{"compound": "Mn2Ga3", "space_group": "P-3m1", "system": "AFM, alternating (11-20) planes", "method": "BEEF-vdW", "density of states within about 0.4 eV of the Fermi energy [states/eV per atom]": 0.844, "maximum local spin moment [μ_B]": 1.941}
{"compound": "Mg4Pd5Au4", "space_group": "P-1", "system": "iron replacing palladium (FePd) (next to 3 Au, 5 Mg and 4 Pd), substitution level 1/10", "method": "HISS", "density of states within about 0.4 eV of the Fermi energy [states/eV per atom]": 0.260, "spin polarization ratio near the Fermi energy [%]": -1.43, "cell spin magnetic moment [μ_B]": 3.651, "maximum local spin moment [μ_B]": 3.631}
{"compound": "MgAlB4", "space_group": "P6/mmm", "system": "periodic 2/2 multilayer", "method": "HSE06", "density of states within about 0.4 eV of the Fermi energy [states/eV per atom]": 0.084}
{"compound": "C14 TaCo2", "method": "TPSS", "density of states within about 0.4 eV of the Fermi energy [states/eV per atom]": 1.402}